Computed values

When tetragonal Sc2MgAu3 (P4/mmm) is calculated with r2SCAN meta-GGA, the energy of formation is -0.8 eV per atom.
When cubic Sc3Ni6In2 (Im-3m) is calculated with r2SCAN meta-GGA, the energy of formation is -0.4 eV per atom.
When Pd6AuZn3 (P21/m) is calculated with r2SCAN meta-GGA, the energy of formation is -0.4 eV per atom.
We ran r2SCAN+U on orthorhombic W5O12 (Pbcn) and found that its energy of formation is -2.0 eV per atom.
When orthorhombic Ta3NbRh4In2 (Amm2) is calculated with PET-OMat-S (machine-learned potential), the energy of formation is -0.4 eV per atom.
We ran r2SCAN meta-GGA on WCrSi2C4 (P3m1) and found that its energy of formation is 0.1 eV per atom.
We ran DFT (PBEsol) on rhombohedral Er2Rh3Si (R-3m) and found that its energy of formation is -1.0 eV per atom.
When monoclinic Ca3PdSb3 (C2/m) is calculated with r2SCAN+rVV10, the energy of formation is -1.0 eV per atom.
When monoclinic Mg4SSeTe2 (C2/m) is calculated with AM05, the energy of formation is -1.1 eV per atom.
When monoclinic ReMoPBi3 (Cm) is calculated with HSE06 hybrid DFT, the energy of formation is 0.4 eV per atom.
We ran r2SCAN meta-GGA on cubic Pd7Ge (Fm-3m) and found that its energy of formation is -0.2 eV per atom.
When monoclinic AgZnPS2O2 (C2) is calculated with LAK, the energy of formation is -1.3 eV per atom.
We ran r2SCAN meta-GGA on rhombohedral Zr7PS12 (R-3) and found that its energy of formation is -1.7 eV per atom.
We ran r2SCAN meta-GGA on tetragonal CoIr4 (I4/m) and found that its energy of formation is 0.0 eV per atom.
We ran r2SCAN meta-GGA on orthorhombic Y2AgSe (Cmcm) and found that its energy of formation is -1.2 eV per atom.
We ran SOGGA on monoclinic V2Se3 (C2/m) (remark: doubtful: it includes the strain energy of another functional's geometry) and found that its energy of formation is -0.8 eV per atom.
We ran r2SCAN meta-GGA on orthorhombic VRu2Ir (Amm2) and found that its energy of formation is -0.3 eV per atom.
When Rb2Na2Cu2SbP (Pm) is calculated with DFT-LDA (remark: doubtful: it includes the strain energy of another functional's geometry), the energy of formation is -0.3 eV per atom.
When monoclinic CoScCl6 (C2) is calculated with r2SCAN+U+rVV10, the energy of formation is -1.5 eV per atom.
We ran r2SCAN+rVV10 on orthorhombic La4Bi2PS (Imma) and found that its energy of formation is -1.7 eV per atom.
When orthorhombic Mg2MnAl3 (Cmcm) is calculated with r2SCAN meta-GGA, the energy of formation is -0.2 eV per atom.
When Pb5Bi4Ge2Te13 (P1) is calculated with r2SCAN+rVV10, the energy of formation is -0.3 eV per atom.
We ran PET-OMat-S (machine-learned potential) on monoclinic Mg2Pb2S2TeSe (Pm) and found that its energy of formation is -0.8 eV per atom.
Measurements on LiCl (Fm-3m) find a formation enthalpy of -408.6 kJ/mol (298 K). When rock-salt LiCl is calculated with vdW-DF2, the energy of formation is -2.1 eV per atom.